monoclinic praseodymium scandium borate(10-2) surface (C2/c, No. 15), half a plane of B4O12 termination above PrSc3, from the bulk band edges by hybrid DFT (HSE06) (remark: 4f levels left out) -> surface electron affinity 2.14 eV
trigonal ordered Mg0.125Zn0.875O(21-30) surface (P3m1, No. 156), ZnO (out of MgZnO2) termination above half a plane of Zn2O2, half a plane of Zn2O2, half a plane of Zn2O2 and MgZnO2, from the bulk band edges by DFT (r2SCAN) -> surface electron affinity 4.68 eV
tetragonal BaAg2SiSe4(100) surface (I-42m, No. 121), 2 Se termination above BaAg2Si, from the bulk band edges by hybrid DFT (HSE06) -> surface electron affinity 3.91 eV
CsNiI3 (P63/mmc), (11-20) surface, ending in half a plane of CsNiI over I, from the bulk band edges by r²SCAN+U+rVV10 -> surface electron affinity 3.49 eV
tetragonal praseodymium oxytelluride(103) surface (I4/mmm, No. 139), O termination above Pr2Te, from the bulk band edges by DFT (r2SCAN) (remark: 4f levels left out) -> surface electron affinity 2.28 eV
monoclinic ZrTeS4 (C2/m, No. 12), nanosheet, 1 ML by r²SCAN+D3(BJ) -> surface electron affinity 4.75 eV
monoclinic SrB2S4(001) surface (P2_1/c, No. 14), Sr termination above BS, from the bulk band edges by DFT (r2SCAN) -> surface electron affinity 2.38 eV
tetragonal ordered Cd0.5Zn0.5S(100) surface (P-4m2, No. 115), 5.9 Å thick film by DFT (r2SCAN) -> surface electron affinity 3.73 eV
CaSn2Te3 (Immm), (010) surface, 9.4 Å film by DFT (PBEsol) -> surface electron affinity 3.60 eV
ZrS (I41md), (001) surface, ending in S over Zr, from the bulk band edges by hybrid DFT (HSE06) -> surface electron affinity 4.04 eV
hexagonal barium palladium oxide (BaPdO3) (P6_3mc, No. 186), (11-20) facet, 11.3 Å thick film by HISS -> surface electron affinity 2.95 eV
Y2WO6 (P2/c), (013) surface, ending in half a plane of O over O, from the bulk band edges by DFT (r2SCAN) -> surface electron affinity 3.29 eV
monoclinic TiS2I2 (C2/m, No. 12), nanosheet, 2 monolayers by rVV10 -> surface electron affinity 5.21 eV
monoclinic gadolinium titanium oxide (Gd2Ti4O11) (C2/c, No. 15), (10-1) facet, O termination above O and Gd, from the bulk band edges by hybrid DFT (HSE06) -> surface electron affinity 3.41 eV
β-RbCuC2(110) surface, 6.3 Å thick film by optB88-vdW -> surface electron affinity 2.30 eV
Mg2SSe (Pmmn), (010) surface, 21.3 Å film by optB86b-vdW -> surface electron affinity 3.14 eV
orthorhombic MgH2OCl2(100) surface (Pnma, No. 62), 13.2 Å thick film by DFT (r2SCAN) -> surface electron affinity 1.94 eV
monoclinic strontium calcium oxide (SrCa5O6) (C2/m, No. 12), (131) facet, SrCa5O6 termination above SrCa5O6, from the bulk band edges by DFT (r2SCAN) -> surface electron affinity 0.15 eV
monoclinic lanthanum orthotantalate(100) surface (P2_1/c, No. 14), O termination above LaO, from the bulk band edges by hybrid DFT (HSE06) -> surface electron affinity 1.91 eV
orthorhombic scandium silver selenide (ScAgSe2) (P2_12_12_1, No. 19), (001) facet, 13.1 Å thick film by vdW-DF-cx -> surface electron affinity 4.88 eV
rhombohedral HgInPSe(11-20) surface (R3m, No. 160), 6.3 Å thick film by WC -> surface electron affinity 4.11 eV
cubic K2Sn2O3(100) surface, half a plane of K4O2 termination above O, from the bulk band edges by DFT (r2SCAN) (remark: The ionisation energy lies outside the usual range, so it may be wrong) -> surface electron affinity -0.25 eV
half-Heusler titanium nickel stannide(100) surface, half a plane of Ni termination above TiSn, from the bulk band edges by DFT (r2SCAN) -> surface electron affinity 3.88 eV
orthorhombic Ca2GeS4(010) surface (Pnma, No. 62), half a plane of Ca termination above S, from the bulk band edges by r²SCAN+rVV10 -> surface electron affinity 3.03 eV